{"formula": "SnGeSe2", "sg": "Pm", "case": "-1.5% uniaxial strain along [010]", "xc": "r2SCAN+rVV10", "longest Se bond length in the first coordination shell [Å]": 2.792, "average Poisson strain [%]": 0.748}